DFT results

[r2SCAN+rVV10] Bi₂InMg (P4/mmm, #123) (remark: metallic, and in good metals electrons carry most of the heat): bulk over shear modulus = 6.51, longitudinal sound speed = 2.53 km/s, transverse sound speed = 0.90 km/s, mean sound speed = 1.03 km/s, Debye temperature = 101 K, minimum lattice thermal conductivity = 0.26 W/(m K)
[DFT (r2SCAN)] Al₄TaSc (F4̄3m, #216) (remark: metallic, and in good metals electrons carry most of the heat): bulk over shear modulus = 1.22, longitudinal sound speed = 6.90 km/s, transverse sound speed = 4.32 km/s, mean sound speed = 4.76 km/s, Debye temperature = 556 K, minimum lattice thermal conductivity = 1.3 W/(m K)
[r2SCAN+U+rVV10] FeC2O4·2H2O (C2/c): bulk over shear modulus = 2.11, longitudinal sound speed = 4.67 km/s, transverse sound speed = 2.52 km/s, mean sound speed = 2.81 km/s, Debye temperature = 400 K, minimum lattice thermal conductivity = 1.2 W/(m K)
[DFT (r2SCAN)] Hf₂Y₂N₃ (C2/m, #12) (remark: metallic, and in good metals electrons carry most of the heat): bulk over shear modulus = 1.46, longitudinal sound speed = 5.93 km/s, transverse sound speed = 3.55 km/s, mean sound speed = 3.93 km/s, Debye temperature = 472 K, minimum lattice thermal conductivity = 1.2 W/(m K)
[DFT (r2SCAN)] Ga₃CuBa₂Ge₄ (P4̄m2, #115) (remark: metallic, and in good metals electrons carry most of the heat): bulk over shear modulus = 2.43, longitudinal sound speed = 3.83 km/s, transverse sound speed = 1.97 km/s, mean sound speed = 2.21 km/s, Debye temperature = 235 K, minimum lattice thermal conductivity = 0.55 W/(m K)
[DFT (r2SCAN)] RuCoSrSi₂ (I4̄m2, #119) (remark: metallic, and in good metals electrons carry most of the heat): bulk over shear modulus = 1.22, longitudinal sound speed = 5.47 km/s, transverse sound speed = 3.42 km/s, mean sound speed = 3.77 km/s, Debye temperature = 432 K, minimum lattice thermal conductivity = 1.0 W/(m K)
[r2SCAN+rVV10] Ta₂CuF₁₂ (P1̄, #2): bulk over shear modulus = 1.59, longitudinal sound speed = 2.89 km/s, transverse sound speed = 1.69 km/s, mean sound speed = 1.88 km/s, Debye temperature = 237 K, minimum lattice thermal conductivity = 0.63 W/(m K)
[DFT (r2SCAN)] V₄Ba₂Te₃O₁₈ (C2/c, #15): bulk over shear modulus = 1.60, longitudinal sound speed = 3.78 km/s, transverse sound speed = 2.21 km/s, mean sound speed = 2.45 km/s, Debye temperature = 294 K, minimum lattice thermal conductivity = 0.74 W/(m K)
[DFT (r2SCAN)] Ru₇TiO₁₆ (Immm, #71): bulk over shear modulus = 2.48, longitudinal sound speed = 7.78 km/s, transverse sound speed = 3.99 km/s, mean sound speed = 4.47 km/s, Debye temperature = 607 K, minimum lattice thermal conductivity = 1.8 W/(m K)
[DFT (r2SCAN)] AlTa₄P (P4/mcc, #124) (remark: metallic, and in good metals electrons carry most of the heat): bulk over shear modulus = 2.12, longitudinal sound speed = 5.07 km/s, transverse sound speed = 2.73 km/s, mean sound speed = 3.05 km/s, Debye temperature = 358 K, minimum lattice thermal conductivity = 0.91 W/(m K)
[r2SCAN+U] tavorite FeSO₄F (C2/c, #15): bulk over shear modulus = 1.44, longitudinal sound speed = 6.03 km/s, transverse sound speed = 3.62 km/s, mean sound speed = 4.00 km/s, Debye temperature = 523 K, minimum lattice thermal conductivity = 1.4 W/(m K)
[DFT (r2SCAN)] Sc4C2BiP (P-6m2) (remark: metallic, and in good metals electrons carry most of the heat): bulk over shear modulus = 1.76, longitudinal sound speed = 5.76 km/s, transverse sound speed = 3.28 km/s, mean sound speed = 3.64 km/s, Debye temperature = 418 K, minimum lattice thermal conductivity = 1.0 W/(m K)
[DFT (r2SCAN)] IrCoLaP₂ (I4̄m2, #119) (remark: metallic, and in good metals electrons carry most of the heat): bulk over shear modulus = 2.80, longitudinal sound speed = 4.49 km/s, transverse sound speed = 2.21 km/s, mean sound speed = 2.48 km/s, Debye temperature = 287 K, minimum lattice thermal conductivity = 0.75 W/(m K)
[DFT (r2SCAN)] InZnPd₂Sc₄ (R3̄m, #166) (remark: metallic, and in good metals electrons carry most of the heat): bulk over shear modulus = 2.86, longitudinal sound speed = 4.79 km/s, transverse sound speed = 2.34 km/s, mean sound speed = 2.63 km/s, Debye temperature = 293 K, minimum lattice thermal conductivity = 0.74 W/(m K)
[DFT (r2SCAN)] VZr₂S₄ (C2/m, #12) (remark: metallic, and in good metals electrons carry most of the heat): bulk over shear modulus = 1.54, longitudinal sound speed = 5.90 km/s, transverse sound speed = 3.48 km/s, mean sound speed = 3.86 km/s, Debye temperature = 430 K, minimum lattice thermal conductivity = 1.0 W/(m K)
[DFT (r2SCAN)] ThAl4C4 (I4/m): bulk over shear modulus = 1.52, longitudinal sound speed = 7.52 km/s, transverse sound speed = 4.45 km/s, mean sound speed = 4.93 km/s, Debye temperature = 632 K, minimum lattice thermal conductivity = 1.7 W/(m K)
[DFT (r2SCAN)] Zn₂Mg₃Ca₃ (P6̄2m, #189) (remark: metallic, and in good metals electrons carry most of the heat): bulk over shear modulus = 2.42, longitudinal sound speed = 4.49 km/s, transverse sound speed = 2.32 km/s, mean sound speed = 2.59 km/s, Debye temperature = 258 K, minimum lattice thermal conductivity = 0.57 W/(m K)
[DFT (r2SCAN)] Ga₃NiCo₂Hf₃ (P6̄2m, #189) (remark: metallic, and in good metals electrons carry most of the heat): bulk over shear modulus = 1.93, longitudinal sound speed = 4.90 km/s, transverse sound speed = 2.71 km/s, mean sound speed = 3.02 km/s, Debye temperature = 364 K, minimum lattice thermal conductivity = 0.94 W/(m K)
[DFT (r2SCAN)] Cu₅Mg (C2/m, #12) (remark: metallic, and in good metals electrons carry most of the heat): bulk over shear modulus = 2.68, longitudinal sound speed = 4.95 km/s, transverse sound speed = 2.47 km/s, mean sound speed = 2.77 km/s, Debye temperature = 357 K, minimum lattice thermal conductivity = 1.0 W/(m K)
[DFT (r2SCAN)] Al₂Ni₉As (P4/mmm, #123) (remark: metallic, and in good metals electrons carry most of the heat): bulk over shear modulus = 2.00, longitudinal sound speed = 6.41 km/s, transverse sound speed = 3.51 km/s, mean sound speed = 3.91 km/s, Debye temperature = 524 K, minimum lattice thermal conductivity = 1.5 W/(m K)
[DFT (r2SCAN)] PtCa₃N (Pnma, #62) (remark: metallic, and in good metals electrons carry most of the heat): bulk over shear modulus = 2.07, longitudinal sound speed = 4.55 km/s, transverse sound speed = 2.46 km/s, mean sound speed = 2.75 km/s, Debye temperature = 296 K, minimum lattice thermal conductivity = 0.69 W/(m K)
[r2SCAN+rVV10] C₁₆H₁₆N₄O₄ (P1̄, #2): bulk over shear modulus = 2.24, longitudinal sound speed = 5.41 km/s, transverse sound speed = 2.86 km/s, mean sound speed = 3.20 km/s, Debye temperature = 469 K, minimum lattice thermal conductivity = 1.5 W/(m K)
[DFT (r2SCAN)] Sn₄Pd₄Ba (I4/m, #87) (remark: metallic, and in good metals electrons carry most of the heat): bulk over shear modulus = 3.44, longitudinal sound speed = 3.83 km/s, transverse sound speed = 1.75 km/s, mean sound speed = 1.98 km/s, Debye temperature = 204 K, minimum lattice thermal conductivity = 0.49 W/(m K)
[DFT (r2SCAN)] PtGeSe (Pca2₁, #29): bulk over shear modulus = 1.73, longitudinal sound speed = 4.79 km/s, transverse sound speed = 2.73 km/s, mean sound speed = 3.04 km/s, Debye temperature = 342 K, minimum lattice thermal conductivity = 0.81 W/(m K)